Compound & Space group & Functional & Remark & ΔE$_{f}$ [eV/atom] \\
\hline
Rb3Nb2AsSe11 & Cc & BLYP & it relaxed far from the starting structure & -0.77 \\
Ga$_{2}$AuRe & No. 51 & DFT (PBEsol) & - & 0.06 \\